Calculated properties

PbB4O7 [Pmn21] | r2SCAN | elastic stiffness C11: 301 GPa | elastic stiffness C12: 81.4 GPa | elastic stiffness C13: 68.8 GPa | elastic stiffness C22: 342 GPa | elastic stiffness C23: 62.3 GPa | elastic stiffness C33: 365 GPa
Y4O4S3 [Amm2] | r2SCAN | elastic stiffness C44: 49.2 GPa | elastic stiffness C55: 22.3 GPa | elastic stiffness C66: 66.8 GPa
Ba2B6O9(OH)4 [P21] | r2SCAN | elastic stiffness C46: 12.0 GPa
RbRh5S8 [C2/m] | r2SCAN | elastic stiffness C46: 11.7 GPa
BaInSi [Imma] | r2SCAN | elastic stiffness C44: 30.2 GPa | elastic stiffness C55: 40.1 GPa | elastic stiffness C66: 40.7 GPa
Sr2NbMoO6 [P21/c] | r2SCAN+U | elastic stiffness C11: 264 GPa | elastic stiffness C12: 137 GPa | elastic stiffness C13: 112 GPa | elastic stiffness C22: 262 GPa | elastic stiffness C23: 95.2 GPa | elastic stiffness C33: 308 GPa
HfCuAuZn [F-43m] | r2SCAN | elastic stiffness C11: 161 GPa | elastic stiffness C12: 144 GPa | elastic stiffness C44: 53.7 GPa
Pr5As2O10Cl [C2/m] | r2SCAN | elastic stiffness C11: 216 GPa | elastic stiffness C12: 84.2 GPa | elastic stiffness C13: 69.6 GPa | elastic stiffness C22: 180 GPa | elastic stiffness C23: 42.1 GPa | elastic stiffness C33: 132 GPa
CaMg9Ag3 [C2/m] | r2SCAN | elastic stiffness C11: 88.3 GPa | elastic stiffness C12: 28.8 GPa | elastic stiffness C13: 31.4 GPa | elastic stiffness C22: 71.1 GPa | elastic stiffness C23: 39.8 GPa | elastic stiffness C33: 72.9 GPa
LaCuPO [P4/nmm] | r2SCAN | elastic stiffness C11: 194 GPa | elastic stiffness C12: 48.0 GPa | elastic stiffness C13: 65.0 GPa | elastic stiffness C33: 107 GPa | elastic stiffness C44: 48.7 GPa | elastic stiffness C66: 52.1 GPa
C20H24F6N6O2Si [P-1] | r2SCAN+rVV10 | elastic stiffness C45: 0.5 GPa | elastic stiffness C46: 1.9 GPa | elastic stiffness C56: 0.7 GPa
KP [P212121] | r2SCAN+rVV10 and r2SCAN | elastic stiffness C11: 52.6 GPa | elastic stiffness C12: 14.1 GPa | elastic stiffness C13: 16.1 GPa | elastic stiffness C22: 38.8 GPa | elastic stiffness C23: 11.2 GPa | elastic stiffness C33: 38.0 GPa